DFT results

Mg34SiTe36 (P-4m2)
functional: r2SCAN+rVV10
volume of the unit cell: 2370 Å³
number of atoms in the cell: 71
volume per atom: 33.38 Å³

antiperovskite Ca3SnO (Pm-3m)
functional: optB86b-vdW
volume of the unit cell (5 atoms): 110.2 Å³

FeNO4 (Cmcm)
functional: PBE+U
volume of the unit cell (24 atoms): 241.4 Å³

HfHgS2 (R-3m)
functional: PBE0
volume of the unit cell (hexagonal axes): 361.3 Å³
number of formula units Z: 3

LiPt4In4 (R-3m)
functional: r2SCAN
volume of the unit cell (hexagonal axes): 490.3 Å³
number of formula units Z: 3
volume per atom: 18.16 Å³

Ir3WO8 (Immm)
functional: r2SCAN
volume of the unit cell (24 atoms): 260.6 Å³
volume per atom: 10.86 Å³

ordered MgZn1.5Cd0.5Hf (Fmmm)
functional: r2SCAN
volume of the unit cell (32 atoms): 581.6 Å³

Cs3IO5 (Cmcm)
functional: r2SCAN
volume of the unit cell: 796.7 Å³
number of formula units Z: 4
volume per atom: 22.13 Å³

In17Al18SnP36 (Pm)
functional: r2SCANh
volume of the unit cell (Z = 1): 1647 Å³

Ta4CS5 (C2/m)
functional: r2SCAN
volume of the unit cell (20 atoms): 344.8 Å³

Sr2TaP2 (Pmc2_1)
functional: r2SCAN
volume of the unit cell: 2025 Å³
number of formula units Z: 16

cobalt metal (Fd-3m)
functional: PBEsol
volume of the unit cell: 262.5 Å³
number of atoms in the cell: 24

CsIF (I4/mmm)
functional: LDA
volume of the unit cell (Z = 4): 370.4 Å³

Fe6Pd6Pt (R-3)
functional: PBE
volume of the unit cell (hexagonal axes, 39 atoms): 548.7 Å³

Pa3HfS4 (Pm-3m)
functional: r2SCAN
volume of the unit cell (Z = 1): 159.2 Å³

ordered Mg0.25Zn0.75Ge0.5Si0.5O3 (P1)
functional: rigid-ion Morse (force field)
volume of the unit cell (20 atoms): 235.8 Å³